DFT results

Experiment gives unstrained LiNO3 (R-3c) a = 4.692, c = 15.22 Å and a density of 2.38 g/cm³ (given as specific gravity).
Q: What does PBEsol give for LiNO₃ in R3̄c (biaxially strained by +0.8% in the (0001) plane)?
A: The unit-cell parameter a is 4.726 Å, the lattice parameter c is 14.84 Å, the volumetric mass density is 2.394 g/cm3, the mean NN distance is 1.438 Å, the distance from oxygen to the closest atom in its first coordination shell is 1.261 Å and the d_max from O to its first coordination shell is 1.261 Å.